Within r²SCAN+rVV10, C12H10AgN5O3 [P-1] is found to have a volume of the conventional unit cell of 603.9 Å³, a number of atoms in the cell of 62 and a volume per atom of 9.740 Å³.